Calculated properties

crystal  symmetry  theory  result
MgGaSb  Pnma  r²SCAN  average self-force constant of Mg 51 N/m; average self-force constant of Ga 31 N/m; average self-force constant of Sb 76 N/m
CoAl2Cl8  C2/c  r²SCAN+U+rVV10  average self-force constant of Co 98 N/m; average self-force constant of Al 261 N/m; average self-force constant of Cl 103 N/m
Mo3Sb7  Im-3m  r²SCAN  average self-force constant of Mo 223 N/m; average self-force constant of Sb 111 N/m
Bi4Ge3O12  I-43d  r²SCAN  average self-force constant of Bi 216 N/m; average self-force constant of Ge 565 N/m; average self-force constant of O 223 N/m